Formula & Space group & Method & Result \\
\hline
Ti$_5$Al$_2$C$_3$ MAX phase & - & r²SCAN & phonon-limited resistivity at 300 K along the best direction 11.27 μΩ cm \\
monoclinic Ba$_2$CaGe$_2$N$_2$ & P2$_1$/m, No. 11 & GGA-PBEsol & phonon-limited resistivity at 300 K along the best direction 19.92 μΩ cm; ratio of the highest to the lowest resistivity by direction 77.39; phonon-limited resistivity at 77 K by Ziman's formula 9.14 μΩ cm; rise of the phonon-limited resistivity with temperature at 300 K 0.380 % per K; Drude lifetime of the electrons at 300 K 20.4 fs; plasma energy in PBEsol 2.04 eV \\